Crystal & Symmetry & Functional & Result \\
\hline
Zn8S5Se3 & P3m1 & DFT (PBE) & unit cell volume 343.1 Å³; number of formula units Z 1 \\
BeSe & Fm-3m & DFT (PBEsol) & unit cell volume (8 atoms) 115.8 Å³ \\
bcc Ru & - & DFT (PBEsol) & unit cell volume (2 atoms) 27.46 Å³ \\
MgPd4Au & Cmmm & DFT (r2SCAN) & unit cell volume (Z = 2) 185.6 Å³ \\
In$_{4}$SeS & #164 & r²SCAN+rVV10 & unit cell volume 306.7 Å³; number of formula units Z 2 \\
Ru$_{3}$GaAl$_{2}$ & #65 & SevenNet-0 (machine-learned potential) & unit cell volume 164.7 Å³; number of formula units Z 2 \\
L12 YPd$_{3}$ & #221 & DFT (PBEsol) & unit cell volume 66.92 Å³; number of formula units Z 1; volume per atom 16.73 Å³ \\
Mg$_{4}$SnGe$_{11}$Se$_{24}$ & #3 & r²SCAN+rVV10 & unit cell volume (40 atoms) 989.6 Å³; volume per atom 24.74 Å³ \\
CdBH$_{5}$ & #15 & hybrid DFT (HSE06) & unit cell volume 293.4 Å³; number of atoms in the cell 28 \\
AgAuCuSbTe$_{4}$ & #16 & PET-MAD-S 1.6 (machine-learned potential) & unit cell volume (Z = 1) 220.0 Å³ \\
ReB & #62 & DFT (r2SCAN) & unit cell volume (Z = 4) 79.60 Å³ \\
BaSrZr$_{2}$O$_{6}$ & #123 & PET-OMAD-S (machine-learned potential) & unit cell volume 143.5 Å³; number of formula units Z 1; volume per atom 14.35 Å³ \\
Ba2RhVO6 & Fm-3m & DFT (r2SCAN) & unit cell volume 498.1 Å³; number of atoms in the cell 40 \\
NbW & #166 & DFT (PBE) & unit cell volume (hexagonal axes, Z = 3) 105.1 Å³ \\
BaMgSn & P4/nmm & DFT (r2SCAN) & unit cell volume 199.6 Å³; number of atoms in the cell 6 \\
RhAuGa3 & P3m1 & DFT (r2SCAN) & unit cell volume 83.10 Å³; number of atoms in the cell 5 \\
CSi$_{2}$ & #156 & MACE-MPA-0 (machine-learned potential) & unit cell volume (Z = 2) 75.87 Å³ \\
In3AlP4 & P3m1 & DFT (LDA) & unit cell volume 188.6 Å³; number of formula units Z 1 \\
HfZrNi$_{4}$Al$_{2}$ & #187 & r²SCAN+rVV10 & unit cell volume 113.8 Å³; number of formula units Z 1 \\
K$_{2}$LiScBr$_{6}$ & #87 & PET-OMat-S (machine-learned potential) & unit cell volume (20 atoms) 614.0 Å³; volume per atom 30.70 Å³ \\
orthorhombic Ca$_{2}$Ge & - & BLYP & unit cell volume (12 atoms) 348.7 Å³; volume per atom 29.06 Å³ \\
KCl$_{2}$ & #12 & hybrid DFT (HSE06) & unit cell volume (Z = 4) 404.5 Å³ \\
Tc & Fm-3m & PET-OMAD-S (machine-learned potential) & unit cell volume 56.32 Å³; number of atoms in the cell 4; volume per atom 14.08 Å³ \\
GeSi$_{2}$ & #141 & SCAN & unit cell volume (Z = 4) 248.6 Å³; volume per atom 20.72 Å³ \\